First-principles data

LiAl$_2$ (space group Fm-3m)
functional: DFT (r2SCAN)
mean atomic volume: 17.6 Å3/atom

Ag$_6$GeO$_4$(SO$_4$) (space group I4$_1$/amd)
functional: GW (G0W0@HSE06)
calculated direct gap E$_g$^dir: 1.53 eV
quasiparticle residue at the top of the valence band: 0.77
QP weight at the CBM: 0.81

CaPd$_2$As$_2$ (space group P4/nmm)
functional: DFT (r2SCAN)
Pd–As nearest-neighbor distance: 2.43 angstrom
Ca–As nearest-neighbor distance: 3.28 angstrom

MgNbCo$_2$ (space group Fm-3m), (110) face, 6.3 Å film
functional: hybrid DFT (HSE06)
remark: doubtful: it includes the strain energy of another functional's geometry
γ$_{surf}$: 1.80 J m-2

SrPt$_4$ZnSb (space group P-1), neutral Pt vacancy defect (Vac$_\text{Pt}$) (4-fold site), 42-atom cell
functional: DFT (r2SCAN)
electronic DOS in a window of about ±0.4 eV centered on the Fermi energy: 0.290 states/eV per atom

Cs$_4$PdAs$_2$S$_8$ (space group P-1)
functional: r2SCAN+rVV10
mean Bader charge on cesium atoms: 0.83 e
mean Bader charge on palladium atoms: 0.36 e
mean Bader charge on arsenic atoms: 1.18 e
mean Bader charge on sulfur atoms: -0.75 e

Ba2La2O2Se2S (space group C2/m)
functional: hybrid DFT (HSE06)
shear modulus (VRH average): 22.97 GPa
Young's modulus E in the Hill approximation: 58.93 GPa
maximum zone-centre vibrational frequency of the computational cell: 531.9 1/cm
alloy formation enthalpy from the C2/m parent compounds Ba$_2$La$_2$O$_2$S$_3$ and Ba$_2$La$_2$O$_2$Se$_3$: -13.69 meV/atom
Hill-averaged Poisson ratio: 0.283
polycrystalline longitudinal elastic wave velocity v$_l$: 3.797 km s⁻¹

KNaSO$_4$ (space group P3m1)
functional: DFT (r2SCAN)
formation energy relative to the convex hull: 14 meV/atom
cohesive energy (E$_{coh}$): 4.32 eV atom⁻¹
mass density: 2.72 g/cm3